First-principles data

r2SCAN gives Zr2Ti3Si4 [P21/c] an absorption cross section per unit volume of a small sphere in water from 400 to 700 nm of 14 μm²/μm³ and an absorption cross section per unit volume of a small sphere in water from 700 to 1350 nm of 5.8 μm²/μm³.
r2SCAN gives a neutral gallium vacancy (V_Ga) in rhombohedral LaGaO3 (Ga-rich limit) an unrelaxed E_form of 10.45 eV and a change in total magnetic moment of 1 Bohr magnetons.
r2SCAN predicts that Al4AsP3S8Se8 [#5] has a directional harmonic mean hole mass ⟨1/m_h*⟩⁻¹ of 1.281 m_0.
PBEsol gives Co2Pd3Ni4 [C2/m] (remark: without LO-TO splitting) a highest optical phonon frequency at Γ of 263 cm^-1.